{"compound": "In4AsP3", "space_group": "I-42m", "method": "r2SCANh", "total magnetic moment [μB per formula unit]": 0.00}
{"compound": "Co3Fe4(PO4)6", "space_group": "P-1, #2", "method": "r2SCAN+U", "total spin moment [μB/formula unit]": 0.00}